{"formula": "CsCoRu2O8", "sg": "R-3, No. 148", "xc": "r2SCAN+U", "energy above hull [meV/atom]": 86, "states at Fermi level [per eV per atom]": 0.67, "unenhanced Sommerfeld coefficient [mJ/(mol K²)]": 19.0, "density [g/cm³]": 4.26}
{"formula": "Ti5MoPt2", "sg": "I4/mmm", "xc": "r²SCAN", "energy above hull [meV/atom]": 98, "cohesive energy [eV/atom]": 5.65, "states at Fermi level [per eV per atom]": 0.60, "unenhanced Sommerfeld coefficient [mJ/(mol K²)]": 11.28, "density [g/cm³]": 9.48, "formation energy with spin-orbit coupling [eV/atom]": -0.594}